DFT results

| Crystal | Space group | Functional | Result |
|---|---|---|---|
| hexagonal InSc3N4 | P-6m2 | r²SCAN | volume of the unit cell 110.5 Å³; number of formula units Z 1; volume per atom 13.82 Å³ |
| Sr4PdAu7Sn2Ge6 | I-42m | PET-OMAD-S (machine-learned potential) | cell volume V 862.6 Å³; number of atoms in the cell 40 |
| scheelite-type TbAsO4 | - | GGA-PBE | unit cell volume 291.1 Å³; number of atoms in the cell 24 |
| monoclinic Sn2SeS | P2_1/m | r2SCAN+rVV10 | cell volume V (8 atoms) 207.2 Å³ |
| rhombohedral Al13P2 | R-3m | r²SCAN | volume of the unit cell (hexagonal axes, 45 atoms) 1095 Å³ |
| La2Ni2In | P4/mbm | GGA-PBEsol | volume of the conventional unit cell 215.6 Å³; number of atoms in the cell 10 |
| monoclinic WO2 | P2_1/c | PET-MAD-S 1.6 (machine-learned potential) | unit cell volume 118.0 Å³; number of atoms in the cell 12 |
| tetragonal Ge3Si | P-4m2 | GFN1-xTB (tight binding) | unit cell volume 94.88 Å³; number of formula units Z 1; volume per atom 23.72 Å³ |
| monoclinic Ni3VO5 | P2_1/m | r2SCAN+U | unit cell volume (36 atoms) 358.6 Å³ |
| cubic CaCu4Au3O12 | Im-3 | r²SCAN | unit cell volume 413.2 Å³; number of atoms in the cell 40 |
| monoclinic Al2PAs | Cm | r²SCAN | volume of the unit cell 173.5 Å³; number of atoms in the cell 8 |
| tetragonal Li2Mg3Zn2P4 | P-42m | r2SCANh | volume of the conventional unit cell (Z = 1) 203.3 Å³; volume per atom 18.48 Å³ |